Calculated properties

Q: What does DFT (PBEsol) give for IrCu4Al3 in P3m1?
A: The frequency of the lowest Γ-point optical mode (negative values denote imaginary frequencies) is 42.66 cm⁻¹, the phonon-limited basal-plane resistivity at 300 K is 15.42 micro-ohm cm, the phonon resistivity ρ_ph parallel to c at T = 300 K is 16.79 micro-ohm cm, the electron-phonon interaction constant lambda is 0.346 and the electronic MFP λ_e (T = 300 K) is 8.860 nm.

Q: What does hybrid DFT (HSE06) give for Ag2ScAsSe4 in Imma?
A: The calculated smallest valence-to-conduction band separation at the same k-point is 1.18 eV and the calculated E_gap with SO coupling is 0.34 eV.

Q: What does r²SCAN+U+rVV10 shifted to the HSE06 gap give for KTlVCl4 in I4mm?
A: The long-wavelength index of refraction is 1.83, the high-frequency dielectric constant ε_∞ is 3.36, the index of refraction n for 589 nm light is 1.87, the optical anisotropy Δn in the long-wavelength limit is 0.014, the 589 nm birefringence is 0.014 and the Abbe coefficient is 30.

Task: estimate the DFT-LDA result for IrCo2Cu2Al in Imm2 (remark: doubtful: it includes the strain energy of another functional's geometry).
Answer: ΔH_f 0.04 eV atom⁻¹

Task: estimate the DFT (r2SCAN) result for Ca5Ga2Al3Sn in P-6m2.
Answer: ΔH_f -0.54 eV atom⁻¹

Task: estimate the DFT-LDA result for Fe5Ir3 in Cmmm (compare: elements).
Answer: calculated Kohn–Sham gap in the local-density approximation (LDA) 0.00 eV

Task: estimate the a photovoltaic cell's simulation (drift-diffusion, with HSE06's gap and AMSET on r²SCAN's bands) result for BaCu2S2 in I4/mmm.
Answer: power conversion efficiency under 405 nm laser illumination 26.7 %, FF under 405 nm laser irradiation 83 %, short-circuit current density J_sc normalized to laser irradiance at 405 nm 320 mA/W and open-circuit voltage (V_OC) at a laser wavelength of 405 nm 1.01 V

Q: What does r²SCAN+rVV10 give for melt-quenched amorphous 21.2In2O3–31.5ZnO–24.2WO3–23SnO2 (mol%) (remark: a learned potential made the glass)?
A: The optical dielectric constant is 4.28 and the ε_static is 17.3.

Task: estimate the DFT (r2SCAN) result for MgPdSi2 in P2_1/m.
Answer: volume per atom 16.4 Å³ per atom

Q: What does DFT (r2SCAN) give for Y8Zn2In in C2/m?
A: The stiffness matrix element C44 is 28.7 GPa, the stiffness matrix element C55 is 19.4 GPa, the stiffness matrix element C66 is 33.4 GPa, the stiffness matrix element C15 is -8.7 GPa, the stiffness matrix element C25 is 8.7 GPa and the stiffness matrix element C35 is -3.6 GPa.

Task: estimate the DFT (r2SCAN) result for NbVCo in Amm2.
Answer: rigidity modulus 72 GPa and tensile modulus 192 GPa

Q: What does DFT (r2SCAN) give for Sc3O in P6322?
A: The ΔH_f is -1.57 eV atom⁻¹.